Simulation summary

vdW-DF-cx predicts that tetragonal Al₂LiNaS₄ (space group #82) (remark: doubtful: it relaxed to a cell whose proportions differ from the given one's by over 8%) has a mean electron mass of 0.69 m_e.
r2SCAN+rVV10 predicts that triclinic C₁₄H₃₂MgN₁₀O₁₆ (space group #2) has a hole mass (along a) of 18 m_e.
r2SCAN+rVV10 predicts that InHCl4 (space group C2/c) has a hole mass (at 5° from the normal to the bc plane) of 3.4 m_e, a hole mass (at 5° from c) of 11 m_e and a hole mass (along b) of 33 m_e.
r2SCAN meta-GGA predicts that monoclinic LiO₇P₂Tl (space group #4) has a computed least direct gap with spin-orbit coupling of 3.39 eV.
BEEF-vdW predicts that monoclinic BaPt₃ (space group #12) has a density of states within about 0.4 eV of the Fermi level of 0.576 states/eV per atom.
AM05 gives cubic OY₃Zr (space group #221) a density of states within about 0.2 eV of the Fermi level of 1.155 states/eV per atom.
r2SCAN+U gives Mn2CrO6 (space group P-31m) a permittivity at 633 nm (ε1) of 7.3 and a permittivity at 633 nm (ε2) of 2.5.
HSE06 hybrid DFT predicts that rhombohedral HgSn₂Sr₄ (space group #166) has a computed band gap of 0.3 eV.
r2SCAN meta-GGA gives orthorhombic In₄Na₂PdPt (space group #38) a states at the Fermi level of 0.37 per eV per atom.
r2SCAN+rVV10 gives rhombohedral SeSr₂Te (space group #160) a nearest neighbours (Sr–Se) of 3.14 Å and a nearest neighbours (Sr–Te) of 3.30 Å.
r2SCAN+U gives Na3NiGa2O6 (space group C2/m) a mean electron mass of 9.00 m_e.
r2SCAN with HSE06's shift gives As–Se glass (44 at.% As and 56 at.% Se) (remark: a learned potential made the glass; this method failed a lab check: Tauc gap, between like materials) a computed Tauc gap of 1.548 eV.
r2SCAN meta-GGA predicts that orthorhombic CoPt₅ (space group #65) has a log moment slope with log volume of 0.73 and a hydrostatic bulk modulus of 250 GPa.
r2SCAN meta-GGA predicts that monoclinic InMg₅ (space group #8) has an electrons per atom (filled shells, In 5s) of 1.6, a band centre from the Fermi level (filled shells, In 5s) of -5.54 eV, an electrons per atom (filled shells, In 5p) of 3.3 and a band centre from the Fermi level (filled shells, In 5p) of -2.91 eV.
r2SCAN meta-GGA gives orthorhombic GaGe₂Ni₂ (space group #59) a unscreened plasma energy of free electrons of 5.07 eV, a least unscreened plasma energy over polarisations of 3.78 eV, a lowest plasmon of 18.01 eV, a plasmonic quality −ε1/ε2 at 633 nm of 0.13, a sunlight absorbed by an opaque piece of 38 % and a daylight through a 10 nm film of 20 %.
r2SCAN meta-GGA gives Zn2GaSbO6 (space group R3) an electrons per atom (filled shells, Sb 5s) of 0.7, a band centre from the valence band top (filled shells, Sb 5s) of -8.19 eV, an electrons per atom (filled shells, Sb 5p) of 1.1, a band centre from the valence band top (filled shells, Sb 5p) of -4.87 eV, an electrons per atom (filled shells, O 2p) of 5.1 and a band centre from the valence band top (filled shells, O 2p) of -2.65 eV.
r2SCAN+U gives BaMnIrO6 (space group P312) a hole mass (in the ab plane) of 2.0 m_e and a hole mass (along c) of 43 m_e.
r2SCAN+rVV10 gives orthorhombic Se₅Ti (space group #63) (for T = 600 K) a cubic forces at classical thermal displacements percent of harmonic of 25, a four phonon percent of heat carrying phonons scattering of 15 and a tunnelling percent of conductivity of 9.
PET-OMat-S (machine-learned potential) gives tetragonal Co₂HfSn (space group #131) a transverse speed of sound in a polycrystal of 2.361 km/s and an elastic Debye temperature of 314.2 K.
r2SCAN + spin-orbit coupling gives hole carriers in monoclinic GaInSe₂Te₂Zn (space group #5) a Seebeck coefficient at 600 K (doping 1e+18 per cm³) of 522 μV/K, a Seebeck coefficient at 600 K (doping 1e+19 per cm³) of 330 μV/K, a Seebeck coefficient at 600 K (doping 1e+20 per cm³) of 170 μV/K and a Seebeck coefficient at 600 K (doping 1e+21 per cm³) of 92 μV/K.
r2SCAN meta-GGA predicts that monoclinic Ba₃Cu₄Ga₂ (space group #12) has a reflectance (450 nm) of 50 %, a reflectance (550 nm) of 57 %, a reflectance (633 nm) of 57 % and a reflectance (650 nm) of 58 %.
HSE06 + spin-orbit coupling predicts that hole carriers in monoclinic GeS₂Sr₂Te₂ (space group #11) has a Seebeck coefficient at 300 K (doping 1e+18 per cm³) of 398 μV/K, a Seebeck coefficient at 300 K (doping 1e+19 per cm³) of 210 μV/K and a Seebeck coefficient at 300 K (doping 1e+20 per cm³) of 72 μV/K.
r2SCAN+U+rVV10 gives K2VCl6 (space group Pnnm) an electron density of states mass of 1.9 m_e, an effective density of conduction states at 300 K of 6.4e+19 per cm³, a distance to the next conduction band of its spin of 0.00 eV, a distance to the conduction bottom of the other spin of 0.84 eV, a hole mass of 3.6 m_e and a hole density of states mass of 2.3 m_e.
r2SCAN meta-GGA gives Ca4DyO(BO3)3 (space group Cm) a shear modulus of 45.1 GPa, a Young's modulus of 119 GPa, a Poisson ratio of 0.32, a density of 3.85 g/cm³, a hydrostatic bulk modulus of 110 GPa and a universal anisotropy index of 0.39.